DFT results

Ag6Al5GaO12 (P-31m) | DFT-PBEsol | cell volume (24 atoms): 266.7 Å³
orthorhombic SnMoO$_5$ (Pmc2$_1$) | DFT-PBEsol | conventional cell volume: 226.6 Å³ | number of formula units Z: 2 | volume per atom: 16.18 Å³
α-PbO2-type SnO$_2$ (Pbcn) | rigid-ion Morse (force field) | cell volume V (Z = 4): 142.2 Å³
rhombohedral Ag$_2$Al$_5$ (R-3m) | SevenNet-0 (machine-learned potential) | unit cell volume (hexagonal axes): 354.9 Å³ | number of formula units Z: 3
Ni9Sn2Ge (P4/mmm) | DFT (r2SCAN) | unit cell volume: 144.5 Å³ | number of formula units Z: 1
tetragonal In$_2$AlNAs$_2$ (I-4m2) | DFT-PBE | cell volume V (12 atoms): 269.3 Å³
monoclinic In$_2$AuSb$_3$ (Cc) | PET-OMat-S (machine-learned potential) | cell volume: 822.2 Å³ | number of formula units Z: 4
hexagonal-diamond Ge | PET-OMat-S (machine-learned potential) | conventional cell volume: 95.85 Å³ | number of atoms in the cell: 4